We ran r²SCAN on the magnesium cadmium zinc oxide Mg6CdZnO8 (P4/mmm) and found that its E_f is -2.51 eV atom⁻¹.
We ran r²SCAN on La2Zr3Zn2 intermetallic (R3m) (remark: metallic, and in good metals electrons carry most of the heat) and found that its bulk-to-shear modulus ratio is 2.00, its longitudinal speed of sound is 4.02 km s⁻¹, its transverse sound velocity is 2.20 km s⁻¹, its mean sound speed is 2.45 km s⁻¹, its Debye temp. is 250 K and its κ_L,min is 0.55 W m⁻¹ K⁻¹.
We ran r²SCAN + SOC on conduction electrons in AlSiP (P3m1) and found that its thermopower S with 1e+18 carriers/cm³ at 900 K is -651 μV K⁻¹, its thermopower S with 1e+19 carriers/cm³ at 900 K is -456 μV K⁻¹, its thermopower S with 1e+20 carriers/cm³ at 900 K is -265 μV K⁻¹ and its thermopower S with 1e+21 carriers/cm³ at 900 K is -114 μV K⁻¹.
We ran r²SCAN on a-SiBaPGeOx (Si:Ba:P:Ge = 59:18:16:7) (remark: a learned potential made the glass) and found that its static dielectric constant is 6.542.